Compound	Symmetry	Functional	Mobility of electrons at 300 K by AMSET [cm²/(V s)]	Peak power factor with electrons at 300 K by AMSET [μW/(cm K²)]	Seebeck coefficient with 10¹⁹ electrons per cm³ at 300 K by AMSET [μV/K]	Peak figure of merit with electrons at 300 K for an assumed lattice	Mobility of electrons at 300 K by AMSET along the second-best axis [cm²/(V s)]	Rate at which polar phonons scatter electrons in the pure crystal at 300 K [per ps]
ordered Sn0.5Ge0.5Te	R3m	AMSET without the carriers' screening of phonons (r²SCAN's bands fitted to HSE06's, with spin-orbit coupling)	305	36.4	-279	0.72	319	15.3
BaSnGeSbAs	R3m	AMSET without the carriers' screening of phonons (r²SCAN's bands fitted to HSE06's, with spin-orbit coupling)	613	18.5	-153	0.35	858	11.4